{"compound": "BaIn₂(P₂O₇)₂", "space_group": "C2/c, monoclinic", "method": "r2SCAN+SOC", "spin-splitting energy ΔE (VB) [meV]": 0.00, "linear-in-k valence-band spin-splitting parameter [eV Å]": 0.00, "spin-orbit-induced spin splitting in the conduction band [meV]": 0.00, "CB spin-splitting coefficient α [eV Å]": 0.00}
{"compound": "RbLiMnTe₂", "space_group": "I-4m2, tetragonal", "method": "r2SCAN+rVV10", "phonon MFP at 50% of cumulative κL at room temperature from the Boltzmann transport equation with r2SCAN [nm]": 21.4, "Γ_4ph/Γ_total of heat-carrying phonons at room temperature (r2SCAN, BTE) [%]": 20.2}
{"compound": "TiTaO₄", "space_group": "Pc, monoclinic", "method": "r2SCAN+U", "absolute value of the nuclear quadrupole coupling constant of tantalum [MHz]": 1211, "highest pure quadrupole resonance frequency of tantalum [MHz]": 254}
{"compound": "ordered In₀.₂Ga₀.₄Al₀.₄Sb", "space_group": "R3m, rhombohedral", "method": "r2SCAN+D4+SOC", "remark": "doubtful: it includes the strain energy of another functional's geometry", "formation energy per atom [eV atom⁻¹]": -0.21}
{"compound": "RbGaCr₂O₈", "space_group": "C2/m, monoclinic", "method": "r2SCAN meta-GGA", "absolute value of the nuclear quadrupole coupling constant of gallium [MHz]": 4.11, "highest pure quadrupole resonance frequency of gallium [MHz]": 2.10, "electric field gradient Vzz at Cr [×10²¹ V/m²]": 0.88, "EFG asymmetry parameter η at the Cr site": 0.40, "absolute value of the nuclear quadrupole coupling constant of chromium [MHz]": 3.20, "highest pure quadrupole resonance frequency of chromium [MHz]": 1.64}
{"compound": "BaCaAuN", "space_group": "Cmcm", "method": "r2SCAN meta-GGA", "B/G": 1.87, "longitudinal acoustic velocity [km s⁻¹]": 3.50, "shear-wave speed cs [km s⁻¹]": 1.95, "average sound speed v_avg [km s⁻¹]": 2.17, "Debye temperature TD [K]": 225, "minimum lattice thermal conductivity [W/(m K)]": 0.50}
{"compound": "KGaSe₂", "space_group": "C2/c, monoclinic", "method": "r2SCAN+rVV10", "m*h,a [m_e]": 1.1, "m*h,b [m_e]": 1.1}
{"compound": "CaSn₂N₂", "space_group": "R-3m, rhombohedral", "method": "r2SCAN+rVV10", "shortest Sn–N bond length [Å]": 2.29, "shortest Ca–N bond length [Å]": 2.46}
{"compound": "Ag₂LaInSi", "space_group": "I4mm, tetragonal", "method": "r2SCAN meta-GGA", "V/N [Å³/atom]": 22.1}
{"compound": "HfCoNiPt", "space_group": "Pmmm, orthorhombic", "method": "r2SCAN meta-GGA", "K0 [GPa]": 211}
{"compound": "Sc2Mo", "space_group": "C2/m", "method": "r2SCAN meta-GGA", "elastic stiffness C44 [GPa]": 45.2, "elastic stiffness C55 [GPa]": 40.8, "elastic stiffness C66 [GPa]": 43.2, "elastic stiffness C15 [GPa]": -9.2, "elastic stiffness C25 [GPa]": -3.9, "elastic stiffness C35 [GPa]": 20.6}
{"compound": "Hf₆FeBi₂", "space_group": "P-62m, hexagonal", "method": "r2SCAN meta-GGA", "formation energy per atom [eV atom⁻¹]": -0.20}
{"compound": "Y₃RhGe₃", "space_group": "C2/m, monoclinic", "method": "r2SCAN meta-GGA", "K0 [GPa]": 95}
{"compound": "ScMo", "space_group": "Imma", "method": "r2SCAN meta-GGA", "mean net atomic charge of Sc from Bader analysis [e]": 1.34, "mean net atomic charge of Mo from Bader analysis [e]": -1.34}
{"compound": "C₃H₅BrCuN₃S", "space_group": "P2₁/c, monoclinic", "method": "r2SCAN+rVV10", "ΔE_hull [meV per atom]": 227, "cohesion energy [eV atom⁻¹]": 4.25, "D_calc [g/cc]": 2.51}
{"compound": "PbLuCuSe₃", "space_group": "Cmcm, orthorhombic", "method": "r2SCAN meta-GGA", "m*h,a [m_e]": 0.39, "c-axis hole effective mass [m_e]": 1.4, "m*h,b [m_e]": 2.3}
{"compound": "SrZnSn(PO₄)₂", "space_group": "P-1, triclinic", "system": "substitutional F impurity at the O site (F(O)), site 2i at 0.17 0.49 0.39, in the growth that favours it most", "method": "r2SCAN with HSE06 band edges", "formation energy E_f of the defect with charge +1 for a Fermi level at the top of the valence band [eV]": -0.60, "formation energy E_f of the defect with charge 0 for a Fermi level at the top of the valence band [eV]": 2.33, "formation energy E_f of the defect with charge -1 for a Fermi level at the top of the valence band [eV]": 5.32}
{"compound": "Nb₂AlC", "space_group": "R-3m, rhombohedral", "system": "+3% biaxial strain in the (0001) plane, other dimensions held", "method": "DFT (PBEsol)", "min. optical phonon freq. at Γ (imag. as negative) [cm-1]": 157.0}
{"compound": "Mg₂AgAlSe₄", "space_group": "I-42m, tetragonal", "method": "DFT (PBEsol)", "elastic stiffness c33 [GPa]": 63.92, "elastic stiffness c44 [GPa]": 22.14, "polycrystalline Poisson's ratio ν (Hill average)": 0.363, "longitudinal wave velocity of the polycrystalline aggregate [km s⁻¹]": 4.276, "S-wave velocity of the polycrystalline material [km s⁻¹]": 1.982, "Debye temperature ΘD from the average sound velocity [K]": 227.0}
{"compound": "MnSiN₂(100) surface", "space_group": "Pna2₁, orthorhombic", "system": "terminated by N over MnSi, from the bulk band edges", "method": "r2SCAN meta-GGA", "surface electron affinity [eV]": 2.24}
{"compound": "ordered Mg₀.₅Cd₀.₅Te₀.₅S₀.₅", "space_group": "P3m1, trigonal", "method": "r2SCAN+rVV10", "D_calc [g/cc]": 4.33, "energy above the convex hull of competing phases [meV per atom]": 149, "cohesion energy [eV atom⁻¹]": 3.14}
{"compound": "ordered Hf₀.₇₅Zr₀.₂₅Se₀.₇₅Te₁.₂₅", "space_group": "P3m1, trigonal", "system": "at 1 GPa", "method": "optPBE-vdW", "density of states N(E) averaged over approximately EF ± 0.4 eV [states/eV per atom]": 0.259}
{"compound": "(SiO₂)₀.₈₂₇(B₂O₃)₀.₁₁₇(ZrO₂)₀.₀₅₆ glass", "method": "r2SCAN+rVV10", "remark": "a learned potential made the glass; the cells have voids", "ε∞": 2.25, "static dielectric constant κ": 4.16}
{"compound": "CdIn₂GeAs₄", "space_group": "I-42m, tetragonal", "system": "As monovacancy (V(As))", "method": "r2SCAN+rVV10 with HSE06 band edges", "ZPL position for hole capture by a center of charge 0 [eV]": 0.32, "reorganization energy for hole capture by the q = 0 defect [eV]": 0.20, "⟨ħω⟩ (h⁺ capture, initial q = 0) [meV]": 11, "classical hole capture barrier (q = 0) [eV]": 0.02}
{"compound": "antiperovskite K₃OI(110) deposited on hexagonal CdSe(11-20)", "method": "r2SCAN+rVV10 with HSE06 band edges", "valence band offset of K₃OI with respect to CdSe [eV]": 1.18, "conduction band offset of K₃OI with respect to CdSe [eV]": 2.08}
{"compound": "KYO₂", "space_group": "R-3m, rhombohedral", "system": "holes", "method": "HSE06+SOC", "thermoelectric power at room temperature and a carrier density of 1e+18 cm⁻³ [uV/K]": 704, "thermoelectric power at room temperature and a carrier density of 1e+19 cm⁻³ [uV/K]": 507, "thermoelectric power at room temperature and a carrier density of 1e+20 cm⁻³ [uV/K]": 325, "thermoelectric power at room temperature and a carrier density of 1e+21 cm⁻³ [uV/K]": 180}
{"compound": "IrNiCu2", "space_group": "C2/m", "method": "PET-OMat-S (machine-learned potential)", "arithmetic mean of the Voigt and Reuss shear moduli [GPa]": 76.73, "Hill-averaged Young's modulus [GPa]": 203.5, "polycrystalline Poisson's ratio ν (Hill average)": 0.326, "longitudinal wave velocity of the polycrystalline aggregate [km s⁻¹]": 4.837, "S-wave velocity of the polycrystalline material [km s⁻¹]": 2.456, "Debye temperature ΘD from the average sound velocity [K]": 354.7}
{"compound": "LiYb₂F₇", "space_group": "Cmm2, orthorhombic", "method": "r2SCAN meta-GGA", "ΔE to next VB (same spin) [eV]": 0.02}
{"compound": "AgInCr₄Se₈", "space_group": "F-43m, cubic", "method": "r2SCAN meta-GGA", "spontaneous magnetization [T]": 0.45}
{"compound": "Ta₂O₃Cl₃", "space_group": "Amm2, orthorhombic", "system": "gap: G0W0, wavelength: 419, thickness: 500", "method": "r2SCAN with independent particles and G0W0's gap, at long wavelengths", "static refractive index in the independent-particle approximation": 1.88, "IPA birefringence Δn(0) in the static limit": 0.171}
{"compound": "C₃H₂Cl₃N₃", "space_group": "P2₁/c, monoclinic", "method": "r2SCAN+rVV10", "ΔE_hull [meV per atom]": 220, "cohesion energy [eV atom⁻¹]": 4.27, "D_calc [g/cc]": 1.93}
{"compound": "Ba₂NiPdO₅", "space_group": "P-1, triclinic", "method": "r2SCAN meta-GGA", "D_calc [g/cc]": 5.98, "energy above the convex hull of competing phases [meV per atom]": 41, "cohesion energy [eV atom⁻¹]": 4.86}